Calculated properties

Task: estimate the r²SCAN result for In3 La4 Sn1 in I4/mmm, no. 139.
Answer: electrons per atom (filled shells, In 5p) 1.9, band centre from the Fermi level (filled shells, In 5p) -1.68 eV, electrons per atom (filled shells, Sn 5s) 1.4, band centre from the Fermi level (filled shells, Sn 5s) -7.35 eV, electrons per atom (filled shells, Sn 5p) 2.7 and band centre from the Fermi level (filled shells, Sn 5p) -2.04 eV

Q: What does r²SCAN + SOC give for mobile electrons in diamond-cubic germanium (remark: The undoped crystal's own electrons and holes change the coefficient by 10 μV/K or more up to 10¹⁸ per cm³ at 600 K and up to 10¹⁹ at 900 K, and the second set's often at heavier doping and lower temperature too. Those values hang on the gap, and on giving electrons and holes the same relaxation time. r2SCAN usually makes a gap too narrow. HSE06 gives these bands a gap of 0.69 eV)?
A: The Seebeck coefficient at 300 K (doping 1e+18 per cm³) is -370 μV/K, the Seebeck coefficient at 300 K (doping 1e+19 per cm³) is -213 μV/K and the Seebeck coefficient at 300 K (doping 1e+20 per cm³) is -75 μV/K.

Task: estimate the PBE0 result for Bi1 Ga1 O8 V2 in P1̄, no. 2.
Answer: calculated band gap 3.80 eV

Q: What does HSE06 + SOC give for p-type carriers in Ag1 Hg2 In1 S4 in Cm, no. 8?
A: The highest power factor over relaxation time (300 K) is 6.3 ×10¹⁰ W/(m K² s), the highest power factor over relaxation time (600 K) is 19 ×10¹⁰ W/(m K² s) and the highest power factor over relaxation time (900 K) is 32 ×10¹⁰ W/(m K² s).

Task: estimate the r²SCAN result for Ba1 Pd2 Zn1 in Pmmn, no. 59.
Answer: energy of formation -0.60 eV per atom

Q: What does PET-OMat-S (machine-learned potential) give for As2 Be1 In2 P2 Sn1 in C2, no. 5 (under 3 GPa)?
A: The lowest optical phonon at the zone centre (negative if imaginary) is 64.84 cm⁻¹.

Q: What does r²SCAN+U give for B1 Fe2 Mg1 O5 in Pbam, no. 55?
A: The net moment is 0.00 μB per atom.

Task: estimate the r²SCAN result for Co4 In5 Pt1 in P4/mmm, no. 123.
Answer: volume 15.8 Å³ per atom

Task: estimate the r²SCAN+rVV10 shifted to the HSE06 gap result for C₁₄H₂₂O₈P₂S₂ in P1̄, no. 2.
Answer: refractive index at 589 nm (at 50° from b) 1.62, refractive index at 589 nm (at 36° from c) 1.81 and refractive index at 589 nm (at 45° from a) 1.92

Task: estimate the PBEsol on HSE06 bands result for p-type carriers in layered lithium niobite.
Answer: drift mobility at 300 K 110 cm²/(V s), weighted mobility at 300 K 74 cm²/(V s), diffusion coefficient at 300 K 2.8 cm²/s, momentum relaxation time at 300 K 43 fs, acoustic branches share of resistance to nearest 5 percent 5 and conductivity mass at 300 K 0.68 m_e

Task: estimate the r²SCAN+rVV10 with HSE06 band edges result for monolayer InSe stacked on monolayer Mo₀.₂₅W₀.₇₅Te₂.
Answer: electron barrier from the lower sheet into the upper -0.417 eV

Q: What does r²SCAN+U give for FeMoO4Cl in P4/nmm?
A: The net moment is 0.00 μB per atom.

Task: estimate the r²SCAN result for In1 Ti2 in Cmcm, no. 63.
Answer: nearest neighbours (Ti–Ti) 2.85 Å and nearest neighbours (Ti–In) 2.89 Å

Q: What does r²SCAN give for Ca2 Ge3 Ir4 Mg1 in P4̄m2, no. 115?
A: The states at Fermi level with spin-orbit coupling is 0.35 per eV per atom.

Task: estimate the MACE-MPA-0 (machine-learned potential) result for Al2 Mg1 Ti5 in Cmmm, no. 65.
Answer: bulk modulus 103 GPa

Task: estimate the r²SCAN result for Al1 O6 Sr2 Zr1 in Fm3̄m, no. 225.
Answer: shear modulus 89.6 GPa, Young's modulus 228 GPa, Poisson ratio 0.27, density 5.18 g/cm³, hydrostatic bulk modulus 165 GPa and universal anisotropy index 0.04

Task: estimate the r²SCAN result for Au1 Co2 Te4 in Fd3̄m, no. 227.
Answer: permittivity at 633 nm (ε1) 2.0 and permittivity at 633 nm (ε2) 16

Q: What does r²SCAN+rVV10 with HSE06 band edges give for sulfur-site nitrogen in S2 Sc2 Te1 in Immm, no. 71 (under the most favorable growth conditions for the defect) (remark: further charges may be stable)?
A: The formation energy with Fermi level in mid gap is 0.86 eV.

Task: estimate the HSE06 result for Cu2FeAlO4 in P-3m1.
Answer: calculated band gap 1.72 eV

Q: What does r²SCAN give for Co4 Ga5 Mg1 in P4/mmm, no. 123?
A: The log moment slope with log volume is 2.18 and the hydrostatic bulk modulus is 124 GPa.

Task: estimate the r²SCAN result for ordered Mg₀.₅Zn₀.₅SiAs₂ in I4̄, no. 82.
Answer: mean longitudinal polar phonon 39 meV

Q: What does r²SCAN+rVV10 give for Al1 Ga1 Sr1 Te4 in P4/nbm, no. 125?
A: The mean Bader charge (Sr) is 1.52 e, the mean Bader charge (Ga) is 0.67 e, the mean Bader charge (Al) is 2.00 e and the mean Bader charge (Te) is -1.05 e.

Task: estimate the r²SCAN result for Au2 La6 Zn1 in Immm, no. 71.
Answer: nearest neighbours (Au–Au) 2.90 Å, nearest neighbours (La–Au) 3.00 Å and nearest neighbours (La–Zn) 3.26 Å

Task: estimate the r²SCAN shifted to the HSE06 gap result for N2 O3 Ti3 in Cm, no. 8.
Answer: refractive index at 589 nm (at 5° from a) 2.62, refractive index at 589 nm (nearly perpendicular to the ab plane) 2.81 and refractive index at 589 nm (along b) 3.07

Q: What does r²SCAN give for Ga3 Ir1 Si2 Y3 in P6̄2m, no. 189?
A: The energy of formation is -0.85 eV per atom.

Q: What does r²SCAN give for ordered Sr₀.₈Ca₀.₂Au in P4/mmm, no. 123?
A: The elastic constant (C11) is 71.3 GPa, the elastic constant (C12) is 31.7 GPa, the elastic constant (C13) is 32.1 GPa, the elastic constant (C33) is 75.6 GPa, the elastic constant (C44) is 19.4 GPa and the elastic constant (C66) is 19.5 GPa.

Task: estimate the r²SCAN result for CeHf3O8 in P1.
Answer: spontaneous polarisation 44.9 μC/cm², switching barrier upper bound 90.7 meV/atom, polar well depth upper bound 90.7 meV/atom, ideal switching field upper bound 54.9 MV/cm and non-polar reference's energy above the crystal 90.7 meV/atom

Task: estimate the r²SCAN+rVV10 result for monoclinic TaON (111) on a stannite-type Ag₂ZnSnS₄ (110) substrate.
Answer: work of separation 0.702 J/m², shortest distance across 2.17 Å and interface dipole -0.104 eV

Q: What does r²SCAN+rVV10 give for Ba1 Ge3 S9 Sr2 in P1̄, no. 2?
A: The shear modulus is 18.3 GPa, the Young's modulus is 45.3 GPa, the Poisson ratio is 0.23, the density is 3.52 g/cm³, the hydrostatic bulk modulus is 26.4 GPa and the universal anisotropy index is 0.75.

Task: estimate the r²SCAN result for ordered Ba₀.₅Sr₀.₅TiN₂ in P4mm, no. 99 (calculated at 300 K).
Answer: lattice thermal conductivity (a) 8.5 W/(m K), lattice thermal conductivity (b) 8.5 W/(m K) and lattice thermal conductivity (c) 4.9 W/(m K)

Task: estimate the r²SCAN+rVV10 shifted to the HSE06 gap result for C₇H₈O₂S in P2₁/c, no. 14.
Answer: refractive index at long wavelengths 1.74, electronic permittivity 3.03, refractive index at 589 nm 1.78, birefringence at long wavelengths 0.160, birefringence at 589 nm 0.178 and Abbe number 28

Q: What does r²SCAN give for Ca2 Cu7 Ga1 in P4̄m2, no. 115?
A: The volume is 16.4 Å³ per atom.